CsCl-type CeTe | PBE | unit cell volume 58.50 Å³ | number of formula units Z 1
CuAgC in P3 | r2SCAN | unit cell volume (Z = 24) 931.0 Å³
WCu in P4/mmm | SevenNet-l3i5 (machine-learned potential) | unit cell volume (2 atoms) 28.13 Å³
Sc₂RhAl in Fm-3m | r2SCAN | unit cell volume (Z = 4) 287.8 Å³
BaTeI in C2/m | r2SCAN | unit cell volume (48 atoms) 1924 Å³ | volume per atom 40.09 Å³
Si2SbAs3O14 in P3 | PBEsol | unit cell volume 271.8 Å³ | number of atoms in the cell 20 | volume per atom 13.59 Å³
LiTaN2 in I41/amd | r2SCAN | unit cell volume 160.6 Å³ | number of formula units Z 4
L12-ordered CoPd₃ | r2SCAN | unit cell volume 57.04 Å³ | number of formula units Z 1
GaBN₂ in P-6m2 | rev-vdW-DF2 | unit cell volume 47.04 Å³ | number of atoms in the cell 4
TiAl3-type Pd₃In in I4/mmm | SCAN | unit cell volume (8 atoms) 126.8 Å³
CdPbSeTe in P3m1 | PET-OMat-S (machine-learned potential) | unit cell volume (4 atoms) 151.0 Å³ | volume per atom 37.74 Å³
AlBNP in P3m1 | r2SCAN+rVV10 | unit cell volume 107.8 Å³ | number of formula units Z 2 | volume per atom 13.48 Å³
LiBiSb₂ in Cmmm | r2SCAN+rVV10 | unit cell volume (8 atoms) 211.0 Å³
FeRuF₆ in P-1 | PBE+U | unit cell volume (8 atoms) 113.0 Å³ | volume per atom 14.13 Å³
In5Bi3 in Cmmm | r2SCAN+rVV10 | unit cell volume 453.1 Å³ | number of atoms in the cell 16
vacancy-ordered double perovskite Rb₂TiCl₆ in Fm-3m | PET-OMat-S (machine-learned potential) | unit cell volume 1075 Å³ | number of formula units Z 4
NaPbP in P6₃mc | r2SCAN+rVV10 | unit cell volume 159.1 Å³ | number of atoms in the cell 6
RhGe₂ in I4/mcm | optB88-vdW | unit cell volume (12 atoms) 201.0 Å³ | volume per atom 16.75 Å³
BaSrOS in P4/mmm | LDA | unit cell volume (Z = 1) 95.70 Å³
La₃Ru in Pnma | PBE | unit cell volume (Z = 4) 495.2 Å³ | volume per atom 30.95 Å³
ZrNbO₄ in P2₁/m | PBEsol | unit cell volume 128.6 Å³ | number of atoms in the cell 12
L12 NbRh₃ | PBE | unit cell volume 58.87 Å³ | number of atoms in the cell 4
MoRu3 in Cmcm | PBEsol | unit cell volume (16 atoms) 220.5 Å³
Bi₂Te₃ in Pnma | rVV10 | unit cell volume (20 atoms) 726.8 Å³